First-principles data

* tetragonal rutile SnO₂, Cl incorporated on the O sublattice (Cl_O), under the most favorable growth conditions for the defect: r2SCAN with HSE06 band edges (remark: further charges may be stable) defect formation energy with E_F halfway between the VBM and CBM 1.38 eV
* Mg3As2 [Ia-3], Se on As's site, site 24d at 0.27 0 0.25, in the growth that favours it most: r2SCAN with HSE06 band edges defect formation energy with E_F halfway between the VBM and CBM -0.12 eV
* MgSiAsP [I2₁2₁2₁], O incorporated on the P sublattice (O_P), under the most favorable growth conditions for the defect: r2SCAN with HSE06 band edges defect formation energy with E_F halfway between the VBM and CBM 2.37 eV
* Rb₂Se₂ [P6̄2m], H interstitial defect (Hᵢ), under the most favorable growth conditions for the defect: r2SCAN+rVV10 with HSE06 band edges (remark: further charges may be stable) defect formation energy with E_F halfway between the VBM and CBM 0.90 eV
* Ca₂Sb [I4/mmm], Sn incorporated on the Sb sublattice (Sn_Sb), under the most favorable growth conditions for the defect: r2SCAN+rVV10 with HSE06 band edges (remark: further charges may be stable) defect formation energy with E_F halfway between the VBM and CBM 0.54 eV
* SmNaSe₂ [R3̄m], native Na interstitial (Naᵢ), under the most favorable growth conditions for the defect: r2SCAN+rVV10 with HSE06 band edges defect formation energy with E_F halfway between the VBM and CBM 0.03 eV
* Cd₃MgTe₄ [P4̄3m], Li incorporated on the Cd sublattice (Li_Cd), under the most favorable growth conditions for the defect: r2SCAN+rVV10 with HSE06 band edges (remark: further charges may be stable) defect formation energy with E_F halfway between the VBM and CBM 0.24 eV
* Sr3(BO3)P [P63/mmc], Tb on Sr's site, site 2b at 0 0 0.25, in the growth that favours it most: r2SCAN with HSE06 band edges (remark: further charges may be stable) defect formation energy with E_F halfway between the VBM and CBM 0.45 eV